B2 TiCu (Pm-3m) by revTPSS -> total magnetic moment 0.91 μB per formula unit
CsAgZrTe₃ (#63) by PBE -> total magnetic moment 0.00 μB per formula unit